Computed values

Task: estimate the r2SCAN with HSE06 band edges result for interstitial rhodium in zinc rhodium oxide spinel (remark: further charges may be stable).
Answer: zero phonon line (electron capture at charge +1) 1.45 eV, relaxation energy (electron capture at charge +1) 0.21 eV, mean phonon energy (electron capture at charge +1) 47 meV, classical barrier to nonradiative capture (electron capture at charge +1) 1.80 eV, emission peak if radiative (electron capture at charge +1) 1.24 eV and emission width at 300 K (electron capture at charge +1) 0.28 eV

Task: estimate the r2SCAN result for Ca2RhGa12 in P4/mmm.
Answer: mean interband ε2 from 800 to 2500 nm 35

Task: estimate the r2SCAN result for CaBe2Ge2-type NdNi2As2.
Answer: colour CIELAB (L*) 76, colour CIELAB (a*) -2, colour CIELAB (b*) 1 and colour CIELAB (C*) 2

Task: estimate the r2SCAN result for the (100) surface of B2 ZrCo in Pm-3m (ending in Zr over Co and, on the other side, ending in Co over Zr).
Answer: mean surface energy 2.39 J/m² and mean tensile surface stress averaged over directions 1.5 N/m

Task: estimate the r2SCAN result for WMoB2 in I41md, No. 109.
Answer: interband ε2 (3 eV) 14 and interband ε2 (5 eV) 14

Task: estimate the r2SCAN result for Y2AuGa in Amm2, No. 38.
Answer: mean Bader charge (Y) 1.67 e, mean Bader charge (Au) -1.94 e and mean Bader charge (Ga) -1.41 e

Q: What does r2SCAN+rVV10 with HSE06 band edges give for Pmc21 AlGaN2(110) [wurtzite (10-10)] on C2/c Nb2O5(001), fit 3?
A: The valence offset (film less substrate) is 1.92 eV and the conduction offset (film less substrate) is 2.21 eV.

Task: estimate the r2SCAN+rVV10 shifted to the HSE06 gap result for ZnGa2S4 (zinc thiogallate) in R-3m, No. 166.
Answer: refractive index at long wavelengths 2.44, electronic permittivity 5.95, refractive index at 589 nm 2.56, birefringence at long wavelengths 0.123, birefringence at 589 nm 0.141 and onset of direct absorption at 1 per μm 2.70 eV